Simulation summary

GAM predicts that In6NP4As (space group R3) has a unit-cell volume (hexagonal axes, 36 atoms) of 902.8 Å³. HSE06+D3 gives W4N71Br (space group P1, #1) a unit cell volume (76 atoms) of 1217 Å³ and a volume per atom of 16.01 Å³. PBEsol gives B1 potassium bromide a unit cell volume of 278.1 Å³, a number of atoms in the cell of 8 and a volume per atom of 34.77 Å³. PET-MAD-S 1.6 (machine-learned potential) predicts that Pt2PdS3 (space group Cmc21, #36) has a unit cell volume of 425.5 Å³, a number of formula units Z of 4 and a volume per atom of 17.73 Å³. PET-OMAD-S (machine-learned potential) predicts that Cd2MgTe3 (space group I-4m2, #119) has a volume of the unit cell of 407.3 Å³, a number of formula units Z of 2 and a volume per atom of 33.94 Å³. PET-MAD-S 1.6 (machine-learned potential) gives BaV2PdO8 (space group P-3) a cell volume V (12 atoms) of 171.5 Å³ and a volume per atom of 14.29 Å³. PBEsol predicts that Sr2GaTaO6 (strontium gallium tantalate) (space group I4/m, #87) has a cell volume (20 atoms) of 244.4 Å³. r²SCAN gives Al2Os2NdB (space group P4/mmm, #123) a unit cell volume (6 atoms) of 99.39 Å³. PET-MAD-S 1.6 (machine-learned potential) predicts that Sr2GeO4 (strontium orthogermanate) (space group I4/mmm, #139) has a cell volume V (14 atoms) of 182.1 Å³ and a volume per atom of 13.01 Å³. PBEsol predicts that hexagonal zinc monosulfide has a volume of the conventional unit cell of 76.70 Å³ and a number of atoms in the cell of 4. r²SCAN predicts that MgSr2O2I2 (space group C2/m, #12) has a unit cell volume (Z = 2) of 350.9 Å³. r2SCAN+D4 gives Ge4SeS3 (space group P-1, #2) a conventional cell volume of 351.4 Å³ and a number of atoms in the cell of 16. r²SCAN gives GaIn15O24 (space group R-3, #148) a unit cell volume (hexagonal axes) of 1547 Å³ and a number of atoms in the cell of 120. MACE-MPA-0 (machine-learned potential) predicts that ZrTiO4 (zirconium titanate) (space group Cmmm, #65) has a volume of the unit cell of 143.8 Å³ and a number of atoms in the cell of 12. Stillinger-Weber (force field) gives Zn4HgSe4Te (space group R3m, #160) a cell volume (hexagonal axes) of 740.9 Å³ and a number of atoms in the cell of 30. r²SCAN gives GaZn2Cu3 (space group P3m1, #156) a conventional cell volume (Z = 13) of 994.5 Å³. SevenNet-l3i5 (machine-learned potential) predicts that CuIr4Sr2Sb3 (space group P-4m2, #115) has a unit cell volume (10 atoms) of 212.2 Å³ and a volume per atom of 21.22 Å³. r²SCAN gives V3Ru5CuGe (space group R-3m) a conventional cell volume (hexagonal axes, 60 atoms) of 790.2 Å³. PBEsol predicts that Cd7MnSeTe7 (space group Pmm2, #25) has a unit cell volume of 525.6 Å³ and a number of formula units Z of 1. PBE predicts that SnPdNi2 (space group Fm-3m, #225) has a unit-cell volume of 228.0 Å³ and a number of formula units Z of 4. r²SCAN predicts that Al11Ti5 (space group P4mm, #99) has a unit cell volume (Z = 1) of 250.4 Å³. MACE-MPA-0 (machine-learned potential) predicts that LiNdOS (space group P4/nmm, #129) has a unit-cell volume (Z = 2) of 135.3 Å³ and a volume per atom of 16.91 Å³. PBEsol predicts that GaRhIrSc (space group I-4m2, #119) has a conventional cell volume of 117.4 Å³, a number of formula units Z of 2 and a volume per atom of 14.67 Å³. vdW-DF3-opt2 gives Zn3BeSeTe3 (space group Pmm2, #25) a unit cell volume (8 atoms) of 203.5 Å³ and a volume per atom of 25.44 Å³. r²SCAN gives chalcopyrite silver thioaluminate a unit cell volume (16 atoms) of 338.6 Å³. r2SCAN+rVV10 predicts that CrAsO3 (chromic arsenite) (space group P6322, #182) has a unit cell volume of 257.6 Å³ and a number of formula units Z of 4. PBEsol predicts that Sc5Sb3AsS (space group Imm2, #44) has a unit-cell volume of 441.9 Å³ and a number of formula units Z of 2. r²SCAN predicts that Al2SSe2 (space group Imm2) has a unit cell volume of 243.2 Å³ and a number of formula units Z of 2. PBEsol gives AlBi2TiO6 (space group R3, #146) a volume of the unit cell (hexagonal axes, 30 atoms) of 348.3 Å³. r2SCAN+rVV10 gives ZnCaSb2 (space group P21/m, #11) a unit-cell volume of 203.0 Å³, a number of formula units Z of 2 and a volume per atom of 25.37 Å³. PET-OMAD-S (machine-learned potential) gives Al12WTa3 (space group Immm, #71) a volume of the conventional unit cell of 491.3 Å³ and a number of formula units Z of 2. r2SCAN+U gives K3CoO4 (space group I-42m) a unit-cell volume (Z = 2) of 287.8 Å³.